First-principles data

TiS3 (#11) by rVV10 → volume of the conventional unit cell 152.5 Å³, number of formula units Z 2
NaSb (P21/c) by B3LYP → volume of the conventional unit cell (Z = 8) 501.0 Å³
Sn5MgCa2 (#55) by DFT (r2SCAN) → volume of the conventional unit cell (16 atoms) 416.2 Å³
Pt2YMg (#123) by PET-MAD-S 1.6 (machine-learned potential) → volume of the conventional unit cell (Z = 1) 74.48 Å³
alpha-PdTi by r²SCAN+D4 → volume of the conventional unit cell (4 atoms) 61.72 Å³, volume per atom 15.43 Å³
graphite (C) (#194) by vdW-DF2 → volume of the conventional unit cell 37.08 Å³, number of atoms in the cell 4
Al2GaInO6 (#6) by SevenNet-0 (machine-learned potential) → volume of the conventional unit cell 222.2 Å³, number of atoms in the cell 20
ZnCuTiMg (#216) by HISS → volume of the conventional unit cell (Z = 4) 243.3 Å³
millerite (NiS) by r²SCAN+D4 → volume of the conventional unit cell (hexagonal axes, 18 atoms) 242.1 Å³
Ca5As3 (#193) by DFT (r2SCAN) → volume of the conventional unit cell 422.1 Å³, number of atoms in the cell 16, volume per atom 26.38 Å³
Nb3V (#123) by vdW-DF3-opt2 → volume of the conventional unit cell 66.70 Å³, number of atoms in the cell 4, volume per atom 16.67 Å³
Pt4Ge3Sb2Te3 (#146) by r²SCAN+rVV10 → volume of the conventional unit cell (hexagonal axes) 760.7 Å³, number of atoms in the cell 36
AlSc2Cu3O6 (#12) by DFT (PBE) → volume of the conventional unit cell 290.9 Å³, number of formula units Z 2
Cs3P2Br7Cl2 (#8) by DFT (r2SCAN) → volume of the conventional unit cell (Z = 2) 942.5 Å³, volume per atom 33.66 Å³
HfTiSi4 (F222) by DFT (r2SCAN) → volume of the conventional unit cell 361.1 Å³, number of formula units Z 4
CaB4 (#62) by DFT (PBEsol) → volume of the conventional unit cell 193.8 Å³, number of formula units Z 4